Computed values

## Co3Ag [Pm-3m]
DFT (PBEsol) results
unit-cell volume (4 atoms): 48.22 Å³

## iron difluoride [Pbca]
r²SCAN+U results
cell volume V (12 atoms): 135.5 Å³